DFT results

HSE06 predicts that cubic YOF [F-43m, no. 216] has a magnetic moment of 0.00 μB/atom.

r2SCAN gives tetragonal RbK2O(NO2) [I4cm, no. 108] a magnetic moment of 0.00 μB/atom.

r2SCAN gives orthorhombic Tb-Ni-In compound Tb5Ni2In [Cmmm, no. 65] (remark: 4f moments left out) a magnetic moment of 0.00 μB/atom.

r2SCAN gives BaLuO2Cl [Pnma] a magnetic moment of 0.00 μB/atom.

PBE gives orthorhombic tantalum niobium boride TaNbB2 [Amm2, no. 38] a magnetic moment of 0.00 μB/atom.

r2SCAN+rVV10 predicts that tetragonal SnBrF3 [P4/mbm, no. 127] has a magnetic moment of 0.00 μB/atom.

r2SCAN predicts that tetragonal Sr-Tl-In compound SrTl2In2 [I4/mmm, no. 139] has a magnetic moment of 0.00 μB/atom.

r2SCAN gives Mn3Fe2Se6 [Pmm2] a magnetic moment of 0.00 μB/atom.

r2SCAN predicts that orthorhombic CsWO2F3 [Imma, no. 74] has a magnetic moment of 0.00 μB/atom.

r2SCAN+rVV10 predicts that monoclinic rubidium hafnium selenide Rb2HfSe3 [C2/c, no. 15] has a magnetic moment of 0.00 μB/atom.

r2SCAN gives tetragonal Mg-Ga compound MgGa8 [I4/mmm, no. 139] a magnetic moment of 0.00 μB/atom.

r2SCAN predicts that LaB3C3 clathrate has a magnetic moment of 0.00 μB/atom.

r2SCAN gives Na3CoFeO5 [C2] a magnetic moment of 0.00 μB/atom.

PBE predicts that monoclinic erbium iridium boride ErIr4B4 [P2/c, no. 13] (remark: 4f moments left out) has a magnetic moment of 0.00 μB/atom.

PBE predicts that hexagonal Gd4CH2Se3 [P63/mmc, no. 194] has a magnetic moment of 0.00 μB/atom.

r2SCAN predicts that monoclinic GdAl3(BO3)4 [C2, no. 5] (remark: the magnetic order is undecided) has a magnetic moment of 0.35 μB/atom.

r2SCAN+rVV10 gives orthorhombic thallium cadmium chloride Tl2CdCl4 [Cmce, no. 64] a magnetic moment of 0.00 μB/atom.

r2SCAN+rVV10 predicts that cubic cesium potassium yttrium chloride CsK2YCl6 [Fm-3m, no. 225] has a magnetic moment of 0.00 μB/atom.

r2SCAN predicts that PtBeZn [P63/mmc] has a magnetic moment of 0.00 μB/atom.

HSE06 gives monoclinic Rb2As2Te [P21, no. 4] a magnetic moment of 0.00 μB/atom.

r2SCAN predicts that orthorhombic La-Yb-Rh compound La2YbRh2 [Cmmm, no. 65] (remark: the magnetic order is undecided) has a magnetic moment of 0.00 μB/atom.

r2SCAN predicts that Mn3RhN antiperovskite has a magnetic moment of 0.00 μB/atom.

r2SCAN+U gives tetragonal potassium silver nickel fluoride KAgNi2F6 [P4/mmm, no. 123] a magnetic moment of 0.00 μB/atom.

r2SCAN+rVV10 gives orthorhombic potassium copper selenide K3Cu4Se4 [Amm2, no. 38] a magnetic moment of 0.00 μB/atom.